DFT results

When WTa<sub>3</sub>Co<sub>7</sub>Cu in P3m1 is calculated with PBEsol+DMFT, the coefficient of the T-linear term in the electronic heat capacity is 71.69 mJ/(mol K²).
When V4WC4N in R-3m (on the lattice of Ti4WC4N) is calculated with PBEsol+DMFT, the coefficient of the T-linear term in the electronic heat capacity is 17.74 mJ/(mol K²).
We ran PBEsol+DMFT on Co<sub>2</sub>B in I4/mcm (at a pressure of 2.5 GPa) and found that its coefficient of the T-linear term in the electronic heat capacity is 32.25 mJ/(mol K²). Measurements on Co2B (I4/mcm) at ambient pressure find a Sommerfeld coefficient of 13.401 mJ/(mol K²).
We ran PBEsol+DMFT on CrPt<sub>2</sub> in Immm (remark: not the ground state) and found that its coefficient of the T-linear term in the electronic heat capacity is 13.590 mJ/(mol K²).
We ran PBEsol+DMFT on Rh2CoAl4 in P4/mmm and found that its coefficient of the T-linear term in the electronic heat capacity is 9.303 mJ/(mol K²).
We ran PBEsol+DMFT on the (110) surface of Co2Ni in I4/mmm (6.9 Å film) and found that its coefficient of the T-linear term in the electronic heat capacity is 71.49 mJ/(mol K²).
We ran PBEsol+DMFT on Cr<sub>2</sub>Ru<sub>3</sub>Rh<sub>3</sub>Zn<sub>4</sub> in Pmmm ((1,1) superlattice) and found that its coefficient of the T-linear term in the electronic heat capacity is 48.71 mJ/(mol K²).
When Sc<sub>2</sub>CoAg in P4/mmm (at a pressure of 1.5 GPa) is calculated with PBEsol+DMFT, the coefficient of the T-linear term in the electronic heat capacity is 11.484 mJ/(mol K²).
We ran PBEsol+DMFT on Y<sub>2</sub>TiAg<sub>6</sub> in P6/mmm and found that its coefficient of the T-linear term in the electronic heat capacity is 24.453 mJ/(mol K²).
We ran PBEsol+DMFT on MoNiAg<sub>2</sub>Al<sub>6</sub> in Amm2 (uniaxial strain ∥ [100]: -3%) and found that its coefficient of the T-linear term in the electronic heat capacity is 8.98 mJ/(mol K²).
We ran PBEsol+DMFT on CrRh<sub>3</sub> in I4/mmm and found that its coefficient of the T-linear term in the electronic heat capacity is 29.224 mJ/(mol K²).
We ran PBEsol+DMFT on Ni<sub>2</sub>Au in I4/mmm and found that its coefficient of the T-linear term in the electronic heat capacity is 49.17 mJ/(mol K²).
We ran PBEsol+DMFT on a (110) slab of Ti<sub>2</sub>Nb<sub>2</sub>CN<sub>3</sub> in P4/mmm (slab thickness = 6.5 Å) and found that its coefficient of the T-linear term in the electronic heat capacity is 8.904 mJ/(mol K²).
We ran PBEsol+DMFT on TaNiGa in I4mm and found that its coefficient of the T-linear term in the electronic heat capacity is 3.948 mJ/(mol K²).
We ran PBEsol+DMFT on LaCoRhPt<sub>3</sub> in Imma (remark: not the ground state) and found that its coefficient of the T-linear term in the electronic heat capacity is 40.416 mJ/(mol K²).
When a (110) slab of Ir<sub>2</sub>Co<sub>2</sub>NiAl<sub>5</sub> in P2/m (slab thickness = 7.9 Å) is calculated with PBEsol+DMFT, the coefficient of the T-linear term in the electronic heat capacity is 20.69 mJ/(mol K²).
When Ni<sub>4</sub>GaSn<sub>2</sub>Sb in I4/mmm is calculated with PBEsol+DMFT, the coefficient of the T-linear term in the electronic heat capacity is 16.040 mJ/(mol K²).
We ran PBEsol+DMFT on TaRuRh<sub>2</sub> in P4/mmm and found that its coefficient of the T-linear term in the electronic heat capacity is 8.768 mJ/(mol K²).
When TiFe<sub>2</sub>Cd in P4/mmm is calculated with PBEsol+DMFT, the coefficient of the T-linear term in the electronic heat capacity is 62.16 mJ/(mol K²).
We ran PBEsol+DMFT on CoAl2 in Fm-3m and found that its coefficient of the T-linear term in the electronic heat capacity is 5.622 mJ/(mol K²).
When TiSi in C2/c is calculated with PBEsol+DMFT, the coefficient of the T-linear term in the electronic heat capacity is 1.896 mJ/(mol K²).
We ran PBEsol+DMFT on a (0001) slab of Sc<sub>4</sub>Rh<sub>2</sub>Ga in R-3m (slab thickness = 7.3 Å) and found that its coefficient of the T-linear term in the electronic heat capacity is 8.519 mJ/(mol K²).
We ran PBEsol+DMFT on Y<sub>2</sub>Ir<sub>2</sub>Co in Immm and found that its coefficient of the T-linear term in the electronic heat capacity is 48.100 mJ/(mol K²).
When Ta<sub>2</sub>Al<sub>3</sub>Ti<sub>2</sub> in R-3m is calculated with PBEsol+DMFT, the coefficient of the T-linear term in the electronic heat capacity is 13.874 mJ/(mol K²).
When FeMn<sub>2</sub>S<sub>4</sub> in C2/m is calculated with PBEsol+DMFT, the coefficient of the T-linear term in the electronic heat capacity is 78.61 mJ/(mol K²).
We ran PBEsol+DMFT on ScIrCoIn in F-43m and found that its coefficient of the T-linear term in the electronic heat capacity is 4.232 mJ/(mol K²).
When La<sub>2</sub>NiSn in R3m is calculated with PBEsol+DMFT, the coefficient of the T-linear term in the electronic heat capacity is 6.432 mJ/(mol K²).
When Sn<sub>3</sub>NbS<sub>2</sub>Se<sub>3</sub> in P3m1 is calculated with PBEsol+DMFT, the coefficient of the T-linear term in the electronic heat capacity is 5.832 mJ/(mol K²).
We ran PBEsol+DMFT on MoN in I4/mmm (constrained to the CrN lattice) and found that its coefficient of the T-linear term in the electronic heat capacity is 3.378 mJ/(mol K²).
When Ba3SrNi2Sb2O12 in P-4m2 is calculated with PBEsol+DMFT, the coefficient of the T-linear term in the electronic heat capacity is 20.34 mJ/(mol K²).
We ran PBEsol+DMFT on the (110) surface of Sc2IrCo in Fm-3m (8.9 Å film) and found that its coefficient of the T-linear term in the electronic heat capacity is 10.008 mJ/(mol K²).
When a (001) slab of Mn<sub>4</sub>Al<sub>3</sub> (thickness ≈ 10 Å, indexed as {100} in the underlying cubic cell, In substituted for the outermost Al) is calculated with PBEsol+DMFT, the coefficient of the T-linear term in the electronic heat capacity is 31.836 mJ/(mol K²).